Computed values

Within HSE06, PuGe3 (space group Pm-3m) (remark: not the ground state) is found to have a unit cell volume (4 atoms) of 77.48 Å³.
AlB3N3P (space group R3m) was studied in PBEsol, where its volume of the unit cell (hexagonal axes) equals 203.1 Å³ and its number of formula units Z equals 3.
HfCdP2 (space group P3m1) was studied in r2SCANh, where its unit cell volume (4 atoms) equals 87.00 Å³.
antifluorite K2O (space group Fm-3m) was studied in r2SCAN, where its cell volume equals 257.6 Å³ and its number of formula units Z equals 4.
SrCaIr3O8 (space group R3m) was studied in MACE-MPA-0 (machine-learned potential), where its volume of the unit cell (hexagonal axes) equals 543.7 Å³ and its number of formula units Z equals 3.
ZrSHBr (space group R3m) was studied in rev-vdW-DF2, where its volume of the unit cell (hexagonal axes) equals 214.3 Å³ and its number of atoms in the cell equals 12.
RuPdNi2Ge4 (space group Pm) was studied in PBE, where its unit cell volume (Z = 1) equals 120.2 Å³.
SrPd2Zn9 (space group I41/amd) was studied in r2SCAN, where its unit cell volume equals 779.0 Å³ and its number of formula units Z equals 4.